DFT results

TaIrZn (Cmcm) | r²SCAN | ⟨q_Bader⟩(Ta) 1.57 e | ⟨q_Bader⟩(Ir) -1.74 e | ⟨q_Bader⟩(Zn) 0.17 e
NaAlSTe (I2_12_12_1) | r²SCAN | direction-averaged optical dielectric constant 4.601 | directionally averaged long-wavelength refractive index 2.145
MnPdRuO6 (C2/c) | r²SCAN+U | Mn atomic magnetic moment μ(Mn) 3.33 μB | Ru atomic magnetic moment μ(Ru) -1.37 μB
monoclinic lithium zirconate, holes in the valence band | HSE06 + spin-orbit coupling | 900 K Seebeck coefficient when doped to 1e+18 carriers per cubic centimeter 871 μV K⁻¹ | 900 K Seebeck coefficient when doped to 1e+19 carriers per cubic centimeter 673 μV K⁻¹ | 900 K Seebeck coefficient when doped to 1e+20 carriers per cubic centimeter 475 μV K⁻¹ | 900 K Seebeck coefficient when doped to 1e+21 carriers per cubic centimeter 282 μV K⁻¹